Crystal, Space group, Method, Hole effective mass mh* in the (001) plane [m0], "m*h,∥c [m0]"
Li3Cr4O8, R-3m, r²SCAN+U, 3.3, 5.9